Calculated properties

tetragonal palladium indium sulfide (Pd8In2S) (P4/mmm, No. 123)
functional: r2SCAN
remark: metallic, and in good metals electrons carry most of the heat
electronic thermal conductivity κe at 300 K estimated using the Wiedemann-Franz law: 27 W/(m·K)
B/G: 3.21
longitudinal sound velocity: 4.59 km/s
speed of sound (transverse waves): 2.15 km/s
average sound velocity: 2.43 km/s
Debye temperature TD: 288 K
minimum lattice thermal conductivity: 0.79 W/(m·K)

tetragonal cesium gallium fluoride (CsGaF4) (P4/mmm, No. 123)
functional: r2SCAN
magnitude of the Ga quadrupole coupling constant: 38.5 MHz
highest ν_NQR(Ga): 19.2 MHz

SrCuP (F-43m)
functional: HSE06
theoretical minimum direct band gap: 1.364 eV

monoclinic C5H12CdCl3N (Cc, No. 9)
functional: r2SCAN+rVV10
electron effective mass for density of states calculations: 0.96 m_0
effective density of states in the conduction band at 300 K: 2.4e+19 cm^-3
energy offset of the second conduction band from the first: 0.45 eV
mh*: 2.6 m_0
hole DOS effective mass: 4.4 m_0
effective density of states in the valence band at 300 K: 2.3e+20 cm^-3

monoclinic yttrium zinc tin oxide (Y2ZnSnO6) (C2/m, No. 12), at 7.5 gigapascals
functional: PBEsol
lowest photon energy hν with α ≥ 10 μm⁻¹: 4.594 eV
R(589 nm): 14.47 %
refractive index n (λ = 589 nm): 2.228
imaginary part of the refractive index at 589 nm: 0.000
refractive index n (λ = 193 nm): 2.710
imaginary part of the refractive index at 193 nm: 1.008

non-crystalline hafnium tantalum oxide (Hf0.5Ta0.5O2.25)
functional: r2SCAN+rVV10
remark: a learned potential made the glass
harmonic specific heat at 500 K: 0.332 J g⁻¹ K⁻¹
harmonic specific heat at 600 K: 0.344 J g⁻¹ K⁻¹

orthorhombic francium gadolinium zinc selenide (FrGdZnSe3) (Cmcm, No. 63)
functional: r2SCAN+rVV10 shifted to the HSE06 gap
refractive index n along [100] at λ = 589 nm: 2.50
refractive index along the b axis at 589 nm: 2.36
refractive index n in the crystallographic c direction at λ = 589 nm: 2.51

monoclinic rubidium potassium silver phosphide (Rb3KAg2P2) (Pm, No. 6)
functional: r2SCAN+rVV10
EFG Vzz (K): -1.14 ×10²¹ V/m²
ηQ(K): 0.05
magnitude of the K quadrupole coupling constant: 1.67 MHz
highest ν_NQR(K): 0.834 MHz
EFG Vzz (Ag): -23.0 ×10²¹ V/m²
ηQ(Ag): 0.15

tetragonal AgIn2AsS2 (I-4m2, No. 119)
functional: r2SCAN+rVV10
Ag root mean square displacement (1D RMSD) at 298 K: 0.196 angstrom
In root mean square displacement (1D RMSD) at 298 K: 0.119 angstrom
As root mean square displacement (1D RMSD) at 298 K: 0.111 angstrom
S root mean square displacement (1D RMSD) at 298 K: 0.129 angstrom

orthorhombic cesium silver chloride (Cs2AgCl3) (Pnma, No. 62), (012) surface plane, outermost layer Cs, subsurface AgCl2, Cs and Cl
functional: r2SCAN+rVV10
energy of occupied surface states above the valence band maximum: 0.11 eV
half the trace of the surface stress tensor (tensile positive): 0.1 N/m

tetragonal strontium palladium arsenide (SrPd3As) (P4/nmm, No. 129)
functional: r2SCAN
σ_abs/V for a small spherical nanoparticle in water at λ = 400–700 nm: 19 μm²/μm³
σ_abs/V for a small spherical nanoparticle in water at λ = 700–1350 nm: 6.3 μm²/μm³

orthorhombic intermetallic Ca6Pt5Ag (Cmmm, No. 65)
functional: r2SCAN
CIELAB lightness L*: 86
a*: 1
yellowness (b*): 10
CIE 1976 a,b chroma: 10